Simulation summary

At the DFT-r2SCAN level, tetragonal RuOF (space group P4_12_12) shows a unit cell volume (12 atoms) of 136.2 Å³ and a volume per atom of 11.35 Å³.
At the DFT-HSE06 level, tetragonal B4P2BiSb (space group P-4m2) shows a unit cell volume (Z = 1) of 119.4 Å³.
According to PET-OMat-S (machine-learned potential), cubic NbNi5 (space group F-43m) has a unit cell volume of 286.3 Å³ and a number of atoms in the cell of 24.
According to DFT-PBEsol, hexagonal SrRhO3 (space group P6_3/mmc) has a unit cell volume (Z = 2) of 128.5 Å³.
According to PET-OMat-S (machine-learned potential), MgFePd2 (space group Pmmm) (remark: not the ground state) has a unit cell volume of 60.37 Å³, a number of atoms in the cell of 4 and a volume per atom of 15.09 Å³.
At the PET-OMat-S (machine-learned potential) level, orthorhombic Ag2In3Sn (space group Fmm2) shows a unit cell volume of 566.6 Å³, a number of atoms in the cell of 24 and a volume per atom of 23.61 Å³.
According to DFT-r2SCAN, cubic NaPd (space group Pm-3m) has a unit cell volume of 35.40 Å³ and a number of atoms in the cell of 2.
According to r²SCAN+rVV10, trigonal InGaSb4 (space group P-3m1) has a unit cell volume of 160.6 Å³ and a number of formula units Z of 1.
According to DFT-r2SCAN, Ti2ZnAl (space group P4/mmm) has a unit cell volume (Z = 1) of 63.28 Å³.
At the HSE12 level, tetragonal TaCuGa2 (space group P4/mmm) shows a unit cell volume of 58.58 Å³, a number of atoms in the cell of 4 and a volume per atom of 14.64 Å³.
According to DFT (LDA), cubic Nb3Ir (space group Pm-3n) has a unit cell volume of 130.2 Å³ and a number of formula units Z of 2.
According to MACE-MPA-0 (machine-learned potential), orthorhombic SiGe (space group Pmna) has a unit cell volume of 173.9 Å³ and a number of formula units Z of 4.